Simulation summary

Within r²SCAN, NiRu4Ga5 [P4/mmm] is found to have a formation energy of -0.3 eV per atom.
HfPtNi<sub>4</sub> [F-43m] was studied in GGA-PBEsol, where its formation energy equals -0.5 eV per atom.
half-Heusler ScNiBi [F-43m] was studied in r²SCAN, where its formation energy equals -0.7 eV per atom.
Li4InF7 [F-43m] was studied in r²SCAN, where its formation energy equals -3.0 eV per atom.
NiPt<sub>2</sub>Cu<sub>5</sub> [Pmmm] was studied in LDA (remark: doubtful: it includes the strain energy of another functional's geometry), where its formation energy equals 0.0 eV per atom.
iron(II) pyroborate [P-1] was studied in HSEsol, where its formation energy equals -2.1 eV per atom.
Within r²SCAN, Li2CaTa2O7 [Cmcm] is found to have a formation energy of -3.0 eV per atom.
Within r2SCAN+rVV10, B1 ytterbium(II) telluride is found to have a formation energy of -1.8 eV per atom.